DFT results

DFT (r2SCAN) predicts that ScAuIn₂ in I4/mmm has an In 5p PDOS per atom integrated over occupied states of 2.2 and an indium 5p band centre (filled states only, Fermi level at zero) of -3.43 eV.

DFT (r2SCAN) gives Sr₃Ca₁₂La in P4/mmm a La 5d PDOS per atom integrated over occupied states of 3.0, a lanthanum 5d band centre (filled states only, Fermi level at zero) of -0.75 eV and a La 4f PDOS per atom integrated over occupied states of 0.037.

DFT (r2SCAN) predicts that Ba₈Ga₂Sn in C2/m has a Ba 5p PDOS per atom integrated over occupied states of 6.0, a barium 5p band centre (filled states only, Fermi level at zero) of -14.50 eV, a Ga 4s PDOS per atom integrated over occupied states of 1.7, a gallium 4s band centre (filled states only, Fermi level at zero) of -5.37 eV, a Ga 4p PDOS per atom integrated over occupied states of 3.5 and a gallium 4p band centre (filled states only, Fermi level at zero) of -0.82 eV.

r2SCAN+rVV10 predicts that C₁₉H₁₅O₂P in P-1 has an O 2p PDOS per atom integrated over occupied states of 4.5 and an occupied O 2p band center relative to the valence band maximum of -4.86 eV.

DFT (r2SCAN) gives Ba₂Ag₂CoO₂Se₂ in I4/mmm an Ag 4d PDOS per atom integrated over occupied states of 9.9, an occupied Ag 4d band center relative to the valence band maximum of -3.70 eV, a Ba 5p PDOS per atom integrated over occupied states of 5.9, an occupied Ba 5p band center relative to the valence band maximum of -11.82 eV, a Co 3d PDOS per atom integrated over occupied states of 7.3 and an occupied Co 3d band center relative to the valence band maximum of -2.26 eV.

DFT (r2SCAN) predicts that Sr3Pd3Zn2 in Cmcm has a Pd 4d PDOS per atom integrated over occupied states of 9.7, a palladium 4d band centre (filled states only, Fermi level at zero) of -2.79 eV, a Zn 3d PDOS per atom integrated over occupied states of 10 and a zinc 3d band centre (filled states only, Fermi level at zero) of -7.28 eV.

DFT (r2SCAN) gives Ce3AlC in Pm-3m a Ce 5d PDOS per atom integrated over occupied states of 2.2, a cerium 5d band centre (filled states only, Fermi level at zero) of -1.71 eV, a Ce 4f PDOS per atom integrated over occupied states of 1.1, a cerium 4f band centre (filled states only, Fermi level at zero) of -0.53 eV, an Al 3p PDOS per atom integrated over occupied states of 2.2 and an aluminum 3p band centre (filled states only, Fermi level at zero) of -1.03 eV.

r2SCAN+rVV10 predicts that KGaThBr₆ in P-31c has a Th 5f PDOS per atom integrated over occupied states of 0.6, an occupied Th 5f band center relative to the valence band maximum of -1.66 eV, a Br 4p PDOS per atom integrated over occupied states of 5.3 and an occupied Br 4p band center relative to the valence band maximum of -1.99 eV.

r2SCAN+rVV10 gives BaP₂S₆ in C2/c a Ba 5p PDOS per atom integrated over occupied states of 6.0, an occupied Ba 5p band center relative to the valence band maximum of -12.45 eV, a P 3p PDOS per atom integrated over occupied states of 2.8, a S 3p PDOS per atom integrated over occupied states of 4.6 and an occupied S 3p band center relative to the valence band maximum of -2.43 eV.

DFT (r2SCAN) predicts that CaPtZn₄ in F-43m has a Pt 5d PDOS per atom integrated over occupied states of 9.3, an occupied Pt 5d band center relative to the valence band maximum of -3.43 eV, a Zn 3d PDOS per atom integrated over occupied states of 10 and an occupied Zn 3d band center relative to the valence band maximum of -8.17 eV.

DFT (r2SCAN) gives La3Cu2Zn3 in Cmcm a Zn 3d PDOS per atom integrated over occupied states of 9.9 and a zinc 3d band centre (filled states only, Fermi level at zero) of -7.35 eV.

DFT (r2SCAN) predicts that Ti₆Mo₂Zn in C2/m has a Ti 3d PDOS per atom integrated over occupied states of 2.9, a titanium 3d band centre (filled states only, Fermi level at zero) of -1.32 eV, a Mo 4d PDOS per atom integrated over occupied states of 5.6, a molybdenum 4d band centre (filled states only, Fermi level at zero) of -1.90 eV, a Zn 3d PDOS per atom integrated over occupied states of 9.9 and a zinc 3d band centre (filled states only, Fermi level at zero) of -7.08 eV.

DFT (r2SCAN) predicts that HgSnGeO5 in C2/c has a Hg 5d PDOS per atom integrated over occupied states of 9.9, an occupied Hg 5d band center relative to the valence band maximum of -4.55 eV, a Sn 5s PDOS per atom integrated over occupied states of 0.6, an occupied Sn 5s band center relative to the valence band maximum of -6.72 eV, a Sn 5p PDOS per atom integrated over occupied states of 0.9 and an occupied Sn 5p band center relative to the valence band maximum of -4.06 eV.

DFT (r2SCAN) gives Sc3FePd12 in P4/mmm a Sc 3d PDOS per atom integrated over occupied states of 1.7, a scandium 3d band centre (filled states only, Fermi level at zero) of -2.59 eV, a Fe 3d PDOS per atom integrated over occupied states of 6.3, an iron 3d band centre (filled states only, Fermi level at zero) of -4.02 eV, a Pd 4d PDOS per atom integrated over occupied states of 9.3 and a palladium 4d band centre (filled states only, Fermi level at zero) of -2.77 eV.

r2SCAN+U predicts that MnSnTeO₆ in P-31c has a Te 5s PDOS per atom integrated over occupied states of 0.7, an occupied Te 5s band center relative to the valence band maximum of -10.07 eV, a Te 5p PDOS per atom integrated over occupied states of 1.2, an occupied Te 5p band center relative to the valence band maximum of -5.92 eV, an O 2p PDOS per atom integrated over occupied states of 5.0 and an occupied O 2p band center relative to the valence band maximum of -3.13 eV.

r2SCAN+rVV10 gives C₁₄H₁₄CoO₇ in C2/c an O 2p PDOS per atom integrated over occupied states of 4.9 and an occupied O 2p band center relative to the valence band maximum of -5.34 eV.

DFT (r2SCAN) gives Rh₅PdSn₃ in P6₃/mcm a Sn 5p PDOS per atom integrated over occupied states of 2.5 and a tin 5p band centre (filled states only, Fermi level at zero) of -4.06 eV.

r2SCAN+U gives Ce₇BBr₁₂ in R-3 a Ce 5d PDOS per atom integrated over occupied states of 1.8, an occupied Ce 5d band center relative to the valence band maximum of -3.35 eV, a Ce 4f PDOS per atom integrated over occupied states of 1.2, an occupied Ce 4f band center relative to the valence band maximum of -1.43 eV, a B 2p PDOS per atom integrated over occupied states of 2.4 and an occupied B 2p band center relative to the valence band maximum of -1.30 eV.

r2SCAN+U+rVV10 predicts that RbCrI₃ in C2/c has a Rb 4p PDOS per atom integrated over occupied states of 6.0, an occupied Rb 4p band center relative to the valence band maximum of -11.16 eV, a Cr 3d PDOS per atom integrated over occupied states of 4.7, an occupied Cr 3d band center relative to the valence band maximum of -1.98 eV, an I 5p PDOS per atom integrated over occupied states of 5.5 and an occupied I 5p band center relative to the valence band maximum of -2.50 eV.

DFT (r2SCAN) gives CsOsO₄ in I4₁/a a Cs 5p PDOS per atom integrated over occupied states of 6.0, an occupied Cs 5p band center relative to the valence band maximum of -7.99 eV, an Os 5d PDOS per atom integrated over occupied states of 4.8, an occupied Os 5d band center relative to the valence band maximum of -7.21 eV, an O 2p PDOS per atom integrated over occupied states of 4.7 and an occupied O 2p band center relative to the valence band maximum of -4.75 eV.

DFT (r2SCAN) predicts that Mg6In5Bi in Immm has a Bi 6p PDOS per atom integrated over occupied states of 3.9 and a bismuth 6p band centre (filled states only, Fermi level at zero) of -3.26 eV.

DFT (r2SCAN) gives FrAm₂Ta₃O₁₀ in P4/mmm an Am 6d PDOS per atom integrated over occupied states of 0.9, an americium 6d band centre (filled states only, Fermi level at zero) of -6.07 eV, an Am 5f PDOS per atom integrated over occupied states of 6.8, an americium 5f band centre (filled states only, Fermi level at zero) of -0.27 eV, a Ta 5d PDOS per atom integrated over occupied states of 2.4 and a tantalum 5d band centre (filled states only, Fermi level at zero) of -6.72 eV.

DFT (r2SCAN) gives CaRh₄Zn₈ in I4/mmm a Rh 4d PDOS per atom integrated over occupied states of 8.8, a rhodium 4d band centre (filled states only, Fermi level at zero) of -2.35 eV, a Zn 3d PDOS per atom integrated over occupied states of 10 and a zinc 3d band centre (filled states only, Fermi level at zero) of -7.34 eV.

DFT (r2SCAN) predicts that Ni₅SnB in P4/mmm has a B 2p PDOS per atom integrated over occupied states of 2.9 and a boron 2p band centre (filled states only, Fermi level at zero) of -3.98 eV.

DFT (r2SCAN) predicts that Hf2PtAs in P21/m has a Hf 5d PDOS per atom integrated over occupied states of 3.0, a hafnium 5d band centre (filled states only, Fermi level at zero) of -2.88 eV, a Pt 5d PDOS per atom integrated over occupied states of 8.7, a platinum 5d band centre (filled states only, Fermi level at zero) of -4.49 eV, an As 4s PDOS per atom integrated over occupied states of 1.5 and an arsenic 4s band centre (filled states only, Fermi level at zero) of -12.38 eV.

r2SCAN+rVV10 gives Tl5Sb2Br12 in C2/m a Br 4p PDOS per atom integrated over occupied states of 5.3 and an occupied Br 4p band center relative to the valence band maximum of -2.60 eV.

DFT (r2SCAN) predicts that ordered Y₂In₀.₅Ga₀.₅ in P2₁/m has an Y 4d PDOS per atom integrated over occupied states of 2.0, an yttrium 4d band centre (filled states only, Fermi level at zero) of -1.36 eV, an In 5s PDOS per atom integrated over occupied states of 1.2, an indium 5s band centre (filled states only, Fermi level at zero) of -5.57 eV, an In 5p PDOS per atom integrated over occupied states of 2.6 and an indium 5p band centre (filled states only, Fermi level at zero) of -1.51 eV.

r2SCAN+rVV10 predicts that ZnInGaTe₂S₂ in P1 has a Zn 3d PDOS per atom integrated over occupied states of 10, an occupied Zn 3d band center relative to the valence band maximum of -6.65 eV, an In 5s PDOS per atom integrated over occupied states of 1.0, an occupied In 5s band center relative to the valence band maximum of -6.10 eV, an In 5p PDOS per atom integrated over occupied states of 1.6 and a Ga 4s PDOS per atom integrated over occupied states of 1.0.

DFT (r2SCAN) gives LaMnGa3 in I-4m2 a La 5d PDOS per atom integrated over occupied states of 2.2, a lanthanum 5d band centre (filled states only, Fermi level at zero) of -2.30 eV, a La 4f PDOS per atom integrated over occupied states of 0.2, a lanthanum 4f band centre (filled states only, Fermi level at zero) of -1.59 eV, a Mn 3d PDOS per atom integrated over occupied states of 5.5 and a manganese 3d band centre (filled states only, Fermi level at zero) of -3.21 eV.

DFT (r2SCAN) predicts that Zr₃RuGa₃Ge₂ in P-62m has a Ga 4p PDOS per atom integrated over occupied states of 2.2, a gallium 4p band centre (filled states only, Fermi level at zero) of -4.23 eV, a Ge 4s PDOS per atom integrated over occupied states of 1.2, a germanium 4s band centre (filled states only, Fermi level at zero) of -9.86 eV, a Ge 4p PDOS per atom integrated over occupied states of 2.9 and a germanium 4p band centre (filled states only, Fermi level at zero) of -3.98 eV.

DFT (r2SCAN) predicts that Lu₂ZnO₄ in C2/m has an O 2p PDOS per atom integrated over occupied states of 5.0 and an occupied O 2p band center relative to the valence band maximum of -2.18 eV.

DFT (r2SCAN) predicts that La2Cu4AgGa3 in P-4m2 has a La 5d PDOS per atom integrated over occupied states of 2.2, a lanthanum 5d band centre (filled states only, Fermi level at zero) of -2.32 eV, a La 4f PDOS per atom integrated over occupied states of 0.2, a lanthanum 4f band centre (filled states only, Fermi level at zero) of -1.69 eV, a Cu 3d PDOS per atom integrated over occupied states of 9.7 and a copper 3d band centre (filled states only, Fermi level at zero) of -3.10 eV.